Calculations on Mg₂SeS in P-4m2 with hybrid DFT (HSE06) yield a unit-cell volume of 97.45 Å³ and a number of formula units Z of 1.
Calculations on PbHgS₂ in P3m1 with DFT (LDA) yield a unit cell volume of 114.1 Å³, a number of atoms in the cell of 4 and a volume per atom of 28.52 Å³.
Calculations on Ta₃Se₂S₂ in Cm with DFT-PBE yield a unit cell volume (14 atoms) of 261.4 Å³.
With HISS, we obtain for Ta2Nb2As5P3 in P1 a unit cell volume (12 atoms) of 202.9 Å³ and a volume per atom of 16.90 Å³.